DFT results

ordered Sn0.75Ge0.25Se (space group Cm, No. 8), under an applied pressure of 1 GPa / GGA-PBEsol (remark: doubtful) / average high-frequency dielectric constant: 13.02 / orientationally averaged refractive index in the long-wavelength limit: 3.608
B2 LuIr (space group Pm-3m, No. 221) / r²SCAN / lightness in the CIE L*a*b* color space: 83 / a* (CIELAB colour): -5 / CIE b*: 38 / C*: 38
ScZr6In (space group P4/mmm) / r²SCAN / interband contribution to ε_2 at 3 eV: 15 / interband contribution to ε_2 at 5 eV: 7.2
MnZn2 (space group P-62m, No. 189) / r²SCAN / average net Bader charge per Mn atom: 0.42 e / average net Bader charge per Zn atom: -0.21 e
C15H16AlN3O (space group P-1, No. 2) / r2SCAN+rVV10 / energy above the ground-state hull: 255 meV per atom / cohesive energy per atom: 4.94 eV/atom / theoretical density: 1.42 g/cm3
Au5Zn2Ga2 (space group C2/m, No. 12) / r²SCAN / plasma energy: 5.96 eV / root mean square (RMS) electron velocity on the Fermi surface: 9.21 ×10⁵ m/s / electrical resistivity times electron MFP: 13.5 ×10⁻¹⁶ Ω m² / minimum plasma energy ħω_p: 5.45 eV / largest principal plasma frequency: 6.41 eV / best-axis ρλ: 12.2 ×10⁻¹⁶ Ω m²
Ga2CrSbO8 (space group Cmmm) / r2SCAN+U / energy above the ground-state hull: 70 meV per atom / theoretical density: 6.00 g/cm3 / formation energy with SOC: -1.849 eV/atom
Co3NiAlGe3 (space group R3, No. 146) / r²SCAN / G: 93.5 GPa / elastic modulus (E): 240 GPa / Poisson's coefficient ν: 0.28 / theoretical density: 8.33 g/cm3 / K: 184 GPa / universal elastic anisotropy index: 0.04
MgSnBi2 (space group I-42d, No. 122) / mBEEF / ΔE_f: 0.0 eV/atom
rhombohedral β-cuprous thiocyanate / r2SCAN+rVV10 / max. AOFM for longitudinal acoustic waves: 31.20 10⁻¹⁵ s³/kg / Brillouin figure (n⁷p²/ρv)_max: 1600.1 10⁻⁹ m² s/kg / pressure coefficient of the mean refractive index: 19.33 10⁻³ per GPa / maximum stress-optic coefficient: 75.4 per TPa
4H-SnS2 (space group P63mc), Cu substituting for Sn, 1 in 8 / r²SCAN (remark: doubtful: it includes the strain energy of another functional's geometry) / substitutional energy: 2.7 eV
Cd4STe3 (space group Pmn21) / SevenNet-l3i5 (machine-learned potential) / θ_D from the mean sound velocity: 159.1 K
Sr3P4 (space group Fdd2) / r2SCAN+rVV10 and r2SCAN / Frohlich constant for electrons: 1.07 / stabilisation energy of the electron polaron: 30 meV / polaron effective mass m*_p (electron): 0.95 m0 / effective LO phonon energy ħω_LO: 27 meV
Si4S7O (space group P1), on the lattice of Ge4S7O / GGA-PBEsol / lowest zone-center optical phonon frequency (negative if imaginary): 49.91 cm⁻¹
ZnInAsS (space group R3m, No. 160) / r²SCAN / theoretical density: 4.91 g/cm3 / decomposition energy (negative if stable): 113 meV per atom / cohesive energy per atom: 3.00 eV/atom
V5RuGa2 (space group P-4m2, No. 115) / r²SCAN / ΔE_f: -0.4 eV/atom
Zr2O3 (space group P-4m2) / r²SCAN / V/N: 11 A^3/atom
TlMnIBr2 (space group P2_1/m, No. 11) / r2SCAN+U+rVV10 shifted to the HSE06 gap / refractive index at 589 nm at 38° to the c axis: 2.17 / refractive index n for 589 nm light polarised nearly perpendicular to (010): 2.20 / refractive index at 589 nm in a direction 31° from the a axis: 2.21
Sn3Pt2Se10 (space group P-3m1, No. 164) / BEEF-vdW / computed band gap: 0.0 eV
Ba2Co2PaO6 (space group R-3m, No. 166) / r2SCAN+U / average QTAIM atomic volume of Ba: 25.6 Å^3 / average QTAIM atomic volume of Co: 12.8 Å^3 / average QTAIM atomic volume of Pa: 15.7 Å^3 / average QTAIM atomic volume of O: 15.3 Å^3
LiUFe4P4 (space group Cmmm, No. 65) / r²SCAN / computed band gap: 0.0 eV
W3Ni4Pt2 (space group P2_1/m, No. 11) / r²SCAN / G: 106 GPa / elastic modulus (E): 283 GPa
Mn3ZnSeTe3 (space group P3m1) / r²SCAN / net spin moment: 1.9 μ_B/atom
Mg6ZrO8 (space group Fm-3m, No. 225), conduction-band electrons / r2SCAN with spin–orbit coupling / (S²σ/τ)_max at T = 300 K: 9.6 ×10¹⁰ W/(m K² s) / (S²σ/τ)_max at T = 600 K: 25 ×10¹⁰ W/(m K² s) / (S²σ/τ)_max at T = 900 K: 39 ×10¹⁰ W/(m K² s)